Computed values

## Ti₉ZnIn₂ (#123)
r2SCAN results
volume of the conventional unit cell: 216.0 Å³
number of formula units Z: 1

## L12 TaRh3 (Pm-3m)
LDA results
volume of the conventional unit cell (4 atoms): 55.97 Å³
volume per atom: 13.99 Å³

## CdZnTe₂ (#156)
r2SCAN results
volume of the conventional unit cell (4 atoms): 126.3 Å³

## Y₃PdZn₂ (#123)
AM05 results
volume of the conventional unit cell (Z = 1): 128.9 Å³

## CsNa2P (Fm-3m)
LDA results
volume of the conventional unit cell: 405.5 Å³
number of atoms in the cell: 16

## Ga4PN3 (P-43m)
PBEsol results
volume of the conventional unit cell: 106.6 Å³
number of atoms in the cell: 8

## carbon diselenide (#164)
r2SCAN+rVV10 results
volume of the conventional unit cell (3 atoms): 50.48 Å³

## ZnGaAlTiN₄ (#7)
r2SCAN results
volume of the conventional unit cell: 182.9 Å³
number of atoms in the cell: 16